compound	symmetry	functional	result	measured
stannite-type CuMn2InSe4	No. 121	HSE06	calculated least direct gap 1.90 eV	-
CsSbF6	No. 156	PBE0	calculated least direct gap 8.81 eV; density 3.24 g/cm³; energy above competing phases 10 meV/atom	-
zinc-blende BN	-	HSE06	calculated band gap 5.95 eV	band gap 6.5 eV (cubic, 300 K)
Sr4P3	No. 220	r2SCAN	density 3.71 g/cm³; energy above competing phases 59 meV/atom; cohesive energy 3.69 eV/atom; states at Fermi level 0.94 per eV per atom	-